{"compound": "InBP₂", "space_group": "P4̄m2, no. 115", "method": "PBE+D4", "cell volume V [Å³]": 70.02, "number of formula units Z": 1}
{"compound": "Sc₂O₂Se", "space_group": "I4/mmm, no. 139", "method": "GGA-PBEsol", "cell volume V (10 atoms) [Å³]": 144.7}